DFT results

Task: estimate the mBJ result for lithium tetraiodoaluminate (space group I-4).
Answer: CBM effective mass 1.09 m0

Q: What does PBEsol+D3(BJ) give for CsRb2Br3F6 (space group C2/m)?
A: The CBM effective mass is 1.09 m0.

Task: estimate the r²SCAN result for the potassium sodium iridium nitride KNa2IrN2 (space group Pnnm).
Answer: CBM effective mass 2.80 m0

Q: What does r²SCAN+U+rVV10 give for the lithium thallium iron bromide LiTlFe2Br8 (space group C2/m)?
A: The CBM effective mass is 28.00 m0.

Task: estimate the r²SCAN result for intermetallic LiHfPtGa (space group F-43m).
Answer: CBM effective mass 1.73 m0

Q: What does r²SCAN give for Cd4Al6PoO12 (space group I-43m)?
A: The CBM effective mass is 0.34 m0.

Q: What does GAM give for Cd2MgHg2ZnS6 (space group Cm)?
A: The CBM effective mass is 0.15 m0.

Task: estimate the r²SCAN result for Ge3Si2O(PO4)6 (space group P-31c).
Answer: CBM effective mass 0.68 m0

Q: What does HSE06 + SOC give for Bi2SeS2 (space group R-3m)?
A: The CBM effective mass is 0.20 m0.

Q: What does r²SCAN+rVV10 give for the gallium aluminum selenide Ga3AlSe4 (space group P63mc)?
A: The CBM effective mass is 0.49 m0.

Q: What does r²SCAN+U give for the magnesium vanadium oxide MgV2O4 (space group Pbcm)?
A: The CBM effective mass is 6.40 m0.

Task: estimate the HLE16 result for C16H11N3 (space group P-1) (at 3 GPa) (remark: doubtful).
Answer: CBM effective mass 9.26 m0

Q: What does r²SCAN give for Pb3Cd2S3Te2 (space group R3m) (+3% uniaxial strain along [1-100], other dimensions held)?
A: The CBM effective mass is 0.27 m0.

Q: What does PBEsol give for BaAl2ZrO6 (space group R32) (on the lattice of BaAl2TiO6)?
A: The CBM effective mass is 1.51 m0.

Task: estimate the r²SCAN+rVV10 result for Cs3NaPt2(CN)8·3H2O (space group C2/c).
Answer: CBM effective mass 0.78 m0

Task: estimate the AM05 result for K4NaLiB2P4 (space group Cm).
Answer: CBM effective mass 0.88 m0

Task: estimate the r²SCAN+rVV10 result for the lead platinum bromide PbPtBr6 (space group C2/c).
Answer: CBM effective mass 1.40 m0

Task: estimate the r²SCAN+rVV10 result for the thallium yttrium scandium sulfide Tl3Y2ScS6 (space group C2/m).
Answer: CBM effective mass 0.95 m0

Task: estimate the r²SCAN+rVV10 result for the cesium lithium samarium bromide Cs2LiSmBr6 (space group Fm-3m).
Answer: CBM effective mass 1.40 m0

Task: estimate the r²SCAN result for the lithium copper nitride Li2CuN (space group Pnma).
Answer: CBM effective mass 0.29 m0

Task: estimate the r²SCAN result for Ba3CaP2N6 (space group P-3m1).
Answer: CBM effective mass 0.46 m0

Task: estimate the r²SCAN result for magnesium hexafluorostannate (space group P312).
Answer: CBM effective mass 0.64 m0

Q: What does optB88-vdW give for Sr4GeTe5 (space group I4/mmm)?
A: The CBM effective mass is 0.19 m0.

Task: estimate the r²SCAN result for YCuSeS (space group P3m1).
Answer: CBM effective mass 0.93 m0

Q: What does r²SCAN+D3(BJ) give for BaB2HfO6 (space group R-3c)?
A: The CBM effective mass is 1.19 m0.

Task: estimate the AM05 result for RbKAlF5 (space group Pmmm).
Answer: CBM effective mass 0.59 m0

Q: What does r²SCAN give for the sodium neptunium titanium oxide Na2NpTiO6 (space group P4mm)?
A: The CBM effective mass is 2.20 m0.

Task: estimate the r²SCAN result for the barium gallium fluoride Ba5Ga6F2 (space group P-3c1).
Answer: CBM effective mass 1.40 m0

Q: What does PBEsol give for the lanthanum molybdenum oxide La2MoO6 (space group I-42m) (remark: doubtful)?
A: The CBM effective mass is 1.98 m0.

Q: What does r²SCAN give for antifluorite beryllium carbide?
A: The CBM effective mass is 0.30 m0.

Q: What does HISS give for Zn3CdGa2P2N8 (space group P1)?
A: The CBM effective mass is 0.34 m0.

Task: estimate the r²SCAN+rVV10 result for the thallium bismuth neptunium sulfide Tl3Bi2NpS6 (space group C2/m).
Answer: CBM effective mass 0.29 m0